DFT results

Formula & Symmetry & Method & Field gradient Vzz (C) [×10²¹ V/m²] \\
\hline
V$_{3}$PtC & Imma & r²SCAN & 0.06 \\